r2SCAN with spin–orbit coupling gives holes in Y3LaO6 in Ia-3, cubic a maximum PF/τ at 300 K of 9.9 ×10¹⁰ W/(m K² s), a maximum PF/τ at 600 K of 14 ×10¹⁰ W/(m K² s) and a maximum PF/τ at 900 K of 16 ×10¹⁰ W/(m K² s).
r2SCAN with spin–orbit coupling predicts that holes in rhombohedral Sb2Se3 (remark: The undoped crystal's own electrons and holes change the coefficient by 10 μV/K or more up to 10¹⁸ per cm³ at 300 K, up to 10¹⁹ at 600 K and up to 10²⁰ at 900 K, and the second set's often at heavier doping and lower temperature too. Those values hang on the gap, and on giving electrons and holes the same relaxation time. r2SCAN usually makes a gap too narrow. HSE06 gives these bands a gap of 0.19 eV) has a maximum PF/τ at 300 K of 24 ×10¹⁰ W/(m K² s) and a maximum PF/τ at 600 K of 51 ×10¹⁰ W/(m K² s).
HSE06 with spin–orbit coupling predicts that electrons in RuLa3I3 in P21/m, monoclinic has a maximum PF/τ at 300 K of 27 ×10¹⁰ W/(m K² s), a maximum PF/τ at 600 K of 28 ×10¹⁰ W/(m K² s) and a maximum PF/τ at 900 K of 17 ×10¹⁰ W/(m K² s).
r2SCAN with spin–orbit coupling predicts that electrons in kesterite-type ZnAg2GeSe4 (remark: The undoped crystal's own electrons and holes change the coefficient by 10 μV/K or more up to 10¹⁸ per cm³ at 900 K, and the second set's often at heavier doping and lower temperature too. Those values hang on the gap, and on giving electrons and holes the same relaxation time. r2SCAN usually makes a gap too narrow. HSE06 gives these bands a gap of 1.23 eV) has a peak τ-scaled power factor σS²/τ at 900 K under the constraint abs(S) ≥ 100 μV K⁻¹ of 6.0 ×10¹⁰ W/(m K² s).
HSE06 with spin–orbit coupling gives electrons in CuAgS in Cmcm, orthorhombic a maximum PF/τ at 600 K of 57 ×10¹⁰ W/(m K² s) and a maximum PF/τ at 900 K of 90 ×10¹⁰ W/(m K² s).
r2SCAN with spin–orbit coupling predicts that electrons in ordered AlSb0.125As0.875 in F-43m, cubic has a maximum PF/τ at 300 K of 4.9 ×10¹⁰ W/(m K² s), a maximum PF/τ at 600 K of 18 ×10¹⁰ W/(m K² s) and a maximum PF/τ at 900 K of 39 ×10¹⁰ W/(m K² s).
r2SCAN with spin–orbit coupling predicts that electrons in SnLaSbO6 in P312, trigonal has a maximum PF/τ at 300 K of 2.8 ×10¹⁰ W/(m K² s), a maximum PF/τ at 600 K of 7.6 ×10¹⁰ W/(m K² s) and a maximum PF/τ at 900 K of 13 ×10¹⁰ W/(m K² s).
HSE06 with spin–orbit coupling gives electrons in Sr4N2S in Cmcm a maximum PF/τ at 300 K of 2.2 ×10¹⁰ W/(m K² s), a maximum PF/τ at 600 K of 5.7 ×10¹⁰ W/(m K² s) and a maximum PF/τ at 900 K of 9.9 ×10¹⁰ W/(m K² s).
r2SCAN with spin–orbit coupling gives holes in AgO in P21/c (remark: The undoped crystal's own electrons and holes change the coefficient by 10 μV/K or more up to 10¹⁹ per cm³ at 300 K, up to 10²⁰ at 600 K and up to 10²¹ at 900 K, and the second set's often at heavier doping and lower temperature too. Those values, of which some even have their sign reversed, hang on the gap, and on giving electrons and holes the same relaxation time. r2SCAN usually makes a gap too narrow. HSE06 gives these bands a gap of 0.84 eV) a maximum PF/τ at 300 K of 21 ×10¹⁰ W/(m K² s), a maximum PF/τ at 600 K of 53 ×10¹⁰ W/(m K² s) and a maximum PF/τ at 900 K of 57 ×10¹⁰ W/(m K² s).
HSE06 with spin–orbit coupling gives electrons in AgLaO2 in R-3m, rhombohedral a maximum PF/τ at 300 K of 15 ×10¹⁰ W/(m K² s), a maximum PF/τ at 600 K of 38 ×10¹⁰ W/(m K² s) and a maximum PF/τ at 900 K of 60 ×10¹⁰ W/(m K² s).
HSE06 with spin–orbit coupling predicts that holes in RuPS in P21/c, monoclinic has a peak τ-scaled power factor σS²/τ at 300 K under the constraint abs(S) ≥ 100 μV K⁻¹ of 8.8 ×10¹⁰ W/(m K² s).
r2SCAN with spin–orbit coupling predicts that holes in CuY2KS4 in Cmcm, orthorhombic (remark: The undoped crystal's own electrons and holes change the coefficient by 10 μV/K or more up to 10¹⁸ per cm³ at 900 K, and the second set's often at heavier doping and lower temperature too. Those values hang on the gap, and on giving electrons and holes the same relaxation time. r2SCAN usually makes a gap too narrow) has a maximum PF/τ at 300 K of 6.9 ×10¹⁰ W/(m K² s), a maximum PF/τ at 600 K of 18 ×10¹⁰ W/(m K² s) and a maximum PF/τ at 900 K of 31 ×10¹⁰ W/(m K² s).
HSE06 with spin–orbit coupling predicts that holes in WY2Ba3O9 in P-3m1, trigonal has a maximum PF/τ at 300 K of 18 ×10¹⁰ W/(m K² s), a maximum PF/τ at 600 K of 39 ×10¹⁰ W/(m K² s) and a maximum PF/τ at 900 K of 50 ×10¹⁰ W/(m K² s).
HSE06 with spin–orbit coupling gives electrons in ScLiCs2I6 in P-3m1, trigonal a maximum PF/τ at 300 K of 5.9 ×10¹⁰ W/(m K² s), a maximum PF/τ at 600 K of 11 ×10¹⁰ W/(m K² s) and a maximum PF/τ at 900 K of 13 ×10¹⁰ W/(m K² s).
r2SCAN with spin–orbit coupling predicts that electrons in VLaO4 in P4/nbm, tetragonal has a peak τ-scaled power factor σS²/τ at 300 K under the constraint abs(S) ≥ 100 μV K⁻¹ of 12 ×10¹⁰ W/(m K² s).
HSE06 with spin–orbit coupling predicts that electrons in LaAsO3 in P21/m, monoclinic has a maximum PF/τ at 300 K of 7.7 ×10¹⁰ W/(m K² s), a maximum PF/τ at 600 K of 21 ×10¹⁰ W/(m K² s) and a maximum PF/τ at 900 K of 32 ×10¹⁰ W/(m K² s).
HSE06 with spin–orbit coupling gives holes in NiN2Se2 in C2/m a maximum PF/τ at 300 K of 5.9 ×10¹⁰ W/(m K² s), a maximum PF/τ at 600 K of 10 ×10¹⁰ W/(m K² s) and a maximum PF/τ at 900 K of 12 ×10¹⁰ W/(m K² s).
r2SCAN with spin–orbit coupling predicts that electrons in Zn2Ge3O8 in P4332, cubic has a maximum PF/τ at 300 K of 2.2 ×10¹⁰ W/(m K² s), a maximum PF/τ at 600 K of 6.1 ×10¹⁰ W/(m K² s) and a maximum PF/τ at 900 K of 11 ×10¹⁰ W/(m K² s).
HSE06 with spin–orbit coupling predicts that electrons in defect chalcopyrite CdAl2S4 in I-4 has a maximum PF/τ at 300 K of 2.2 ×10¹⁰ W/(m K² s), a maximum PF/τ at 600 K of 5.9 ×10¹⁰ W/(m K² s) and a maximum PF/τ at 900 K of 12 ×10¹⁰ W/(m K² s).
r2SCAN with spin–orbit coupling gives electrons in ScCuSrSe2S in Cmcm, orthorhombic (remark: The undoped crystal's own electrons and holes change the coefficient by 10 μV/K or more up to 10¹⁸ per cm³ at 900 K, and the second set's often at heavier doping and lower temperature too. Those values hang on the gap, and on giving electrons and holes the same relaxation time. r2SCAN usually makes a gap too narrow. HSE06 gives these bands a gap of 1.57 eV) a maximum PF/τ at 300 K of 3.9 ×10¹⁰ W/(m K² s), a maximum PF/τ at 600 K of 12 ×10¹⁰ W/(m K² s) and a maximum PF/τ at 900 K of 23 ×10¹⁰ W/(m K² s).
HSE06 with spin–orbit coupling predicts that electrons in half-Heusler SnAuSc in F-43m, cubic has a maximum PF/τ at 300 K of 14 ×10¹⁰ W/(m K² s), a maximum PF/τ at 600 K of 36 ×10¹⁰ W/(m K² s) and a maximum PF/τ at 900 K of 61 ×10¹⁰ W/(m K² s).
r2SCAN with spin–orbit coupling predicts that electrons in InSb2S4Cl in C2/m, monoclinic has a maximum PF/τ at 300 K of 10 ×10¹⁰ W/(m K² s), a maximum PF/τ at 600 K of 17 ×10¹⁰ W/(m K² s) and a maximum PF/τ at 900 K of 21 ×10¹⁰ W/(m K² s).
r2SCAN with spin–orbit coupling predicts that holes in SbSe in Imm2, orthorhombic (remark: The undoped crystal's own electrons and holes change the coefficient by 10 μV/K or more up to 10²⁰ per cm³ at 300 K, up to 10²⁰ at 600 K and up to 10²⁰ at 900 K, and the second set's often at heavier doping and lower temperature too. Those values, of which some even have their sign reversed, hang on the overlap, and on giving electrons and holes the same relaxation time. r2SCAN can close a real gap. HSE06 gives these bands a gap of 0.02 eV) has a peak τ-scaled power factor σS²/τ at 300 K under the constraint abs(S) ≥ 100 μV K⁻¹ of 14 ×10¹⁰ W/(m K² s) and a peak τ-scaled power factor σS²/τ at 600 K under the constraint abs(S) ≥ 100 μV K⁻¹ of 54 ×10¹⁰ W/(m K² s).
r2SCAN with spin–orbit coupling predicts that electrons in 2H-Ge0.5Si0.5 (remark: The undoped crystal's own electrons and holes change the coefficient by 10 μV/K or more up to 10¹⁸ per cm³ at 600 K and up to 10¹⁹ at 900 K, and the second set's often at heavier doping and lower temperature too. Those values hang on the gap, and on giving electrons and holes the same relaxation time. r2SCAN usually makes a gap too narrow. HSE06 gives these bands a gap of 0.91 eV) has a maximum PF/τ at 300 K of 58 ×10¹⁰ W/(m K² s), a maximum PF/τ at 600 K of 130 ×10¹⁰ W/(m K² s) and a maximum PF/τ at 900 K of 200 ×10¹⁰ W/(m K² s).